DFT results

| crystal | symmetry | theory | cell volume V (20 atoms) [Å³] |
|---|---|---|---|
| monoclinic SnGePb3 | Cm | DFT-PBEsol | 711.9 |